* Y$_2$CBr$_2$ (R$\bar{3}$m), isolated sheet, 2 layers: r²SCAN+D3(BJ) cleavage energy E$_{cl}$ 0.26 J/m^2
* Bi$_2$Te$_3$ (R3m), isolated sheet, 3 layers: PET-OMat-S+D3(BJ) (machine-learned potential) cleavage energy E$_{cl}$ 0.39 J/m^2
* MgMn$_2$O$_8$ (P$\bar{3}$m1), isolated sheet, 1 layer: PET-OMat-S+D3(BJ) (machine-learned potential) cleavage energy E$_{cl}$ 0.19 J/m^2
* Ga$_4$S$_3$Te$_3$ (Cm), isolated sheet, 1 layer: r²SCAN+D3(BJ) cleavage energy E$_{cl}$ 0.22 J/m^2